| formula | space group | method | result |
|---|---|---|---|
| Rh3Ir3Pt | R-3 | r2SCAN | volume of the unit cell (hexagonal axes, 42 atoms) 593.9 Å³; volume per atom 14.14 Å³ |
| Sc5SbTe5 | Cm | r2SCAN | volume of the unit cell (22 atoms) 603.2 Å³ |